1. AlSb2O6 in P321, #150: r²SCAN nearest neighbours (Al–O) 1.90 Å, nearest neighbours (Sb–O) 1.98 Å
2. La4GeAs2 in I-42d: r²SCAN+rVV10 colour CIELAB (L*) 64, colour CIELAB (a*) 2, colour CIELAB (b*) -8, colour CIELAB (C*) 8
3. P63mc KSnAs(10-10) on P-3m1 BaMg2Bi2(0001): r²SCAN+rVV10 work of separation 0.64 J/m², shortest distance across 2.69 Å, interface dipole -0.41 eV
4. PZT 60/40 in Cmm2, #35: r²SCAN volume 13.9 Å³/atom
5. yttrium thiophosphate in P21/c, #14: r²SCAN+rVV10 exfoliation energy 14.4 meV/Å², exfoliation energy 49 meV/atom, layer ionisation energy 6.84 eV, layer electron affinity 4.16 eV, layer thickness between outermost nuclei 5.24 Å
6. CaCoSi2O6 in C2/c, at 300 K: r²SCAN+U frequency below which heat is carried (50%) 87 cm-1, frequency below which heat is carried (90%) 279 cm-1
7. Be2Am2GeO7 in P-421m, #113: r²SCAN magnetic moment 1.00 μB/atom
8. NaSn2SbCl8 in P2/m: r²SCAN+rVV10 electrons per atom (filled shells, Cl 3p) 5.5, band centre from the valence band top (filled shells, Cl 3p) -3.21 eV